Calculated properties

| Formula | Symmetry | Method | Result |
|---|---|---|---|
| Rh₁₃Ni₃ | Amm2 | DFT-r2SCAN | unit cell volume (Z = 2) 424.6 Å³; volume per atom 13.27 Å³ |
| K₂ClBr | P4mm | DFT-PBE | unit cell volume (12 atoms) 363.0 Å³ |
| Pt₃CuO₆ | Cmmm | HSE06+D3 | unit cell volume 216.0 Å³; number of atoms in the cell 20; volume per atom 10.80 Å³ |
| Zn₂Pd | Pnma | DFT (LDA) | unit cell volume 159.1 Å³; number of formula units Z 4 |
| Al₅O₁₀As | Pmn2₁ | DFT-r2SCAN | unit cell volume (32 atoms) 369.6 Å³; volume per atom 11.55 Å³ |
| CaGeAs | Cmcm | r2SCAN+rVV10 | unit cell volume 593.8 Å³; number of atoms in the cell 24 |
| CuAsS₂ | Pnma | DFT-r2SCAN | unit cell volume (Z = 4) 312.2 Å³ |
| Na2TaNbO6 | R3 | SevenNet-0 (machine-learned potential) | unit cell volume (hexagonal axes) 371.7 Å³; number of formula units Z 3 |
| Ge₂SSe | R3m | rVV10 | unit cell volume (hexagonal axes, 12 atoms) 295.0 Å³ |
| Au₇Rb₂ | P3̄m1 | DFT-r2SCAN | unit cell volume (9 atoms) 203.6 Å³ |
| Y₆GeTe₃Se₂ | C2/m | MACE-MPA-0 (machine-learned potential) | unit cell volume (Z = 2) 649.3 Å³ |
| Al₅Ga₂ | C2/m | DFT-r2SCAN | unit cell volume 228.8 Å³; number of atoms in the cell 14 |